DFT results

formula	space group	method	result
NaSn2As2	R-3m	DFT (r2SCAN)	RMS Fermi velocity v_F,rms 4.72 10⁵ m/s; a-axis plasma energy ħω_p 2.99 eV; ħω_p,b 2.99 eV; ω_p (E ∥ c) 1.93 eV; mean in-plane plasma energy ħω_p from r²SCAN 2.99 eV
Sr2CuIn3	Cm	DFT (r2SCAN)	RMS Fermi velocity v_F,rms 4.37 10⁵ m/s; a-axis plasma energy ħω_p 3.05 eV; ħω_p,b 4.09 eV; ω_p (E ∥ c) 2.75 eV
CoBe2	Cmcm	DFT (r2SCAN)	RMS Fermi velocity v_F,rms 5.01 10⁵ m/s